Q: What does DFT (r2SCAN) give for Sc₃Ir₂In₃ in P6̄2m, #189?
A: The electron-phonon resistivity at 300 K is 24.4 uOhm cm.